[DFT-r2SCAN] zinc-blende ZnTe, Te-vacancy-assisted migration of Te-site Cl, 1+ charge state (remark: this method missed its lab check): migration barrier (in all three dimensions) = 1.96 eV
[DFT-HSE06] BN, Fe migration by the interstitial mechanism, zinc-blende, charge 0, unpaired electrons: 2 (remark: this method missed its lab check): migration barrier (in all three dimensions) = 0.99 eV
[RPA+ on r²SCAN's orbitals] polar orthorhombic HfO2, In(i) migration, 1+ charge state (remark: this method missed its lab check): migration barrier (along [0 0 1]) = 1.39 eV
[DFT-HSE06] wurtzite BeO, Ni(i) migration, 2+ charge state, unpaired electrons: 2: migration barrier (within the (0 0 1) plane) = 1.27 eV
[RPA+ on HSE06's orbitals] 3C-SiC, Cl(i) migration, 1+ charge state (remark: this method missed its lab check): migration barrier (in all three dimensions) = 1.75 eV